Simulation summary

DFT-HSE06 gives the silicon-calcium pair (Si_Hf–Ca_Hf) in monoclinic hafnia (P2_1/c) (remark: the host may rearrange around Ca_Hf–Si_Hf(+1); a lower state of Ca_Hf–Si_Hf(+1) may be missing; the host may rearrange around Ca_Hf(0)) a binding energy ((Ca_Hf-Si_Hf)^+ formed from Ca_Hf^0 + Si_Hf^+, energy cost of separating the pair) of 1.27 eV. DFT-r2SCAN predicts that FeB-type PtY has a rigidity modulus of 36 GPa and a modulus of elasticity of 96 GPa.